## orthorhombic silicon monotelluride (SiTe) (space group Cmc21, #36)
r2SCAN meta-GGA results
unit cell volume (8 atoms): 240.0 Å³

## trigonal strontium lanthanum nitride (Sr2LaN2) (space group P-3m1, #164)
optB86b-vdW results
unit cell volume (5 atoms): 122.0 Å³

## trigonal lead ruthenium oxide (PbRu2O6) (space group P-31m, #162)
DFT (PBEsol) results
unit cell volume (9 atoms): 118.7 Å³

## orthorhombic Ti3Ir2ZnGa2Al (space group Amm2, #38)
r2SCAN+SOC results
unit cell volume (18 atoms): 270.6 Å³

## Yb2FeP2 (space group Ibam)
r2SCAN meta-GGA results
unit cell volume (20 atoms): 400.0 Å³

## hexagonal germanium(II) oxide (GeO) (space group P63mc, #186)
rev-vdW-DF2 results
unit cell volume: 133.9 Å³
number of formula units Z: 4

## rhombohedral Os-Ir-Pd compound Os2Ir3Pd2 (space group R-3m, #166)
r2SCAN meta-GGA results
unit cell volume (hexagonal axes): 300.9 Å³
number of atoms in the cell: 21

## triclinic Ir2SiO5 (space group P-1, #2)
HSE06 hybrid DFT results
unit cell volume: 347.2 Å³
number of atoms in the cell: 32

## trigonal mercury telluride (HgTe2) (space group P3221, #154)
HSEsol results
unit cell volume: 281.9 Å³
number of formula units Z: 3
volume per atom: 31.32 Å³

## tetragonal Rh-Pt compound RhPt2 (space group I41/amd, #141)
PET-MAD-S 1.6 (machine-learned potential) results
unit cell volume (Z = 8): 355.8 Å³

## 2H-gallium antimonide
MACE-MPA-0 (machine-learned potential) results
unit cell volume: 118.9 Å³
number of atoms in the cell: 4

## H-phase Ti2AlN
DFT-LDA results
unit cell volume: 100.2 Å³
number of formula units Z: 2

## TiSnS4 (space group Imma)
MACE-MPA-0 (machine-learned potential) results
unit cell volume (24 atoms): 532.2 Å³

## rhombohedral HgSc4As4Se (space group R3m, #160)
r2SCAN meta-GGA results
unit cell volume (hexagonal axes, 30 atoms): 854.6 Å³
volume per atom: 28.49 Å³

## K3Au5In (space group Imma)
r2SCAN meta-GGA results
unit cell volume: 934.2 Å³
number of formula units Z: 4
volume per atom: 25.95 Å³

## LiSr2CuO4 (space group P4/mmm)
HSE03+SOC results
unit cell volume (8 atoms): 104.7 Å³
volume per atom: 13.09 Å³